| crystal | space group | case | method | result |
|---|---|---|---|---|
| KYO2 | R-3m | at 300 K | r²SCAN | cubic anharmonicity of the forces at classical thermal amplitudes as a percentage of the harmonic term 17; % of heat-carrying phonon scattering from 4ph processes 8; percentage of lattice thermal conductivity from wave-like tunnelling 2 |
| barium bromapatite (Ba5(PO4)3Br) | - | at 300 K | r²SCAN | cubic anharmonicity of the forces at classical thermal amplitudes as a percentage of the harmonic term 15; % of heat-carrying phonon scattering from 4ph processes 14; percentage of lattice thermal conductivity from wave-like tunnelling 31 |
| NZP-type SrZr4(PO4)6 | - | at 300 K | r²SCAN | cubic anharmonicity of the forces at classical thermal amplitudes as a percentage of the harmonic term 12 |
| vanadium(III) bromide | P-1, no. 2 | at 300 K | r2SCAN+U+rVV10 | cubic anharmonicity of the forces at classical thermal amplitudes as a percentage of the harmonic term 20; % of heat-carrying phonon scattering from 4ph processes 10; percentage of lattice thermal conductivity from wave-like tunnelling 5 |
| Ge2ON2 | Imm2 | at 600 K | r²SCAN | cubic anharmonicity of the forces at classical thermal amplitudes as a percentage of the harmonic term 19; % of heat-carrying phonon scattering from 4ph processes 10; percentage of lattice thermal conductivity from wave-like tunnelling 1 |
| MnGaTaO6 | P4_2nm, no. 102 | at 300 K | r2SCAN+U | cubic anharmonicity of the forces at classical thermal amplitudes as a percentage of the harmonic term 13; % of heat-carrying phonon scattering from 4ph processes 4; percentage of lattice thermal conductivity from wave-like tunnelling 4 |
| magnesium metasilicate | Pbcn, no. 60 | at 300 K | r²SCAN | cubic anharmonicity of the forces at classical thermal amplitudes as a percentage of the harmonic term 13; % of heat-carrying phonon scattering from 4ph processes 9; percentage of lattice thermal conductivity from wave-like tunnelling 16 |
| Cr2VMoO6 | R3, no. 146 | at 300 K | r2SCAN+U | cubic anharmonicity of the forces at classical thermal amplitudes as a percentage of the harmonic term 15; % of heat-carrying phonon scattering from 4ph processes 2; percentage of lattice thermal conductivity from wave-like tunnelling 1 |
| Ba2CrSbO6 | Fm-3m, no. 225 | at 300 K | r2SCAN+U | cubic anharmonicity of the forces at classical thermal amplitudes as a percentage of the harmonic term 17; % of heat-carrying phonon scattering from 4ph processes 5; percentage of lattice thermal conductivity from wave-like tunnelling 3 |
| MnHfSb2O8 | Cmmm, no. 65 | at 300 K | r2SCAN+U | cubic anharmonicity of the forces at classical thermal amplitudes as a percentage of the harmonic term 14; % of heat-carrying phonon scattering from 4ph processes 4; percentage of lattice thermal conductivity from wave-like tunnelling 2 |
| BaTiTeO6 | P-31c | at 600 K | r²SCAN | cubic anharmonicity of the forces at classical thermal amplitudes as a percentage of the harmonic term 20; % of heat-carrying phonon scattering from 4ph processes 11; percentage of lattice thermal conductivity from wave-like tunnelling 16 |
| Cu2OCl2 | Fddd, no. 70 | at 300 K | r²SCAN | cubic anharmonicity of the forces at classical thermal amplitudes as a percentage of the harmonic term 20; % of heat-carrying phonon scattering from 4ph processes 17; percentage of lattice thermal conductivity from wave-like tunnelling 5 |
| α-strontium bromide | - | at 300 K | r2SCAN+rVV10 | cubic anharmonicity of the forces at classical thermal amplitudes as a percentage of the harmonic term 22; % of heat-carrying phonon scattering from 4ph processes 13; percentage of lattice thermal conductivity from wave-like tunnelling 51 |
| BaGaGeH | P3m1, no. 156 | at 600 K | r²SCAN | cubic anharmonicity of the forces at classical thermal amplitudes as a percentage of the harmonic term 30; percentage of lattice thermal conductivity from wave-like tunnelling 3 |
| Al5C3N | P6_3/mmc, no. 194 | at 600 K | r²SCAN | cubic anharmonicity of the forces at classical thermal amplitudes as a percentage of the harmonic term 18; % of heat-carrying phonon scattering from 4ph processes 9; percentage of lattice thermal conductivity from wave-like tunnelling 11 |
| ScNbSi2O8 | I-4m2, no. 119 | at 600 K | r²SCAN | cubic anharmonicity of the forces at classical thermal amplitudes as a percentage of the harmonic term 17; % of heat-carrying phonon scattering from 4ph processes 8; percentage of lattice thermal conductivity from wave-like tunnelling 10 |
| spinel Ho2CdS4 | - | at 600 K | r2SCAN+rVV10 | cubic anharmonicity of the forces at classical thermal amplitudes as a percentage of the harmonic term 28; % of heat-carrying phonon scattering from 4ph processes 20; percentage of lattice thermal conductivity from wave-like tunnelling 8 |
| B2AsP | P-4m2, no. 115 | at 600 K | r²SCAN | cubic anharmonicity of the forces at classical thermal amplitudes as a percentage of the harmonic term 15; % of heat-carrying phonon scattering from 4ph processes 12; percentage of lattice thermal conductivity from wave-like tunnelling 0.00 |
| AgIn4AlSe8 | P-42m, no. 111 | at 300 K | r2SCAN+rVV10 | cubic anharmonicity of the forces at classical thermal amplitudes as a percentage of the harmonic term 20; % of heat-carrying phonon scattering from 4ph processes 26; percentage of lattice thermal conductivity from wave-like tunnelling 7 |
| iron(III) phosphite | P6_3/m, no. 176 | at 600 K | r2SCAN+U | cubic anharmonicity of the forces at classical thermal amplitudes as a percentage of the harmonic term 21 |
| Sr2LaNbN4 | Pmn2_1, no. 31 | at 600 K | r²SCAN | cubic anharmonicity of the forces at classical thermal amplitudes as a percentage of the harmonic term 20; % of heat-carrying phonon scattering from 4ph processes 7; percentage of lattice thermal conductivity from wave-like tunnelling 10 |
| magnesium hydrogen selenite | P2_1/c, no. 14 | at 300 K | r²SCAN | cubic anharmonicity of the forces at classical thermal amplitudes as a percentage of the harmonic term 17; % of heat-carrying phonon scattering from 4ph processes 24; percentage of lattice thermal conductivity from wave-like tunnelling 12 |
| thallium antimony telluride | R-3m, no. 166 | at 300 K | r2SCAN+rVV10 | cubic anharmonicity of the forces at classical thermal amplitudes as a percentage of the harmonic term 26; % of heat-carrying phonon scattering from 4ph processes 16; percentage of lattice thermal conductivity from wave-like tunnelling 15 |
| half-Heusler TaFeSb | F-43m, no. 216 | at 600 K | r²SCAN | cubic anharmonicity of the forces at classical thermal amplitudes as a percentage of the harmonic term 15; % of heat-carrying phonon scattering from 4ph processes 6; percentage of lattice thermal conductivity from wave-like tunnelling 1 |